First-principles data

Within GGA-PBE, TaWMo2P4 (Cm) is found to have a unit cell volume (Z = 2) of 238.6 Å³.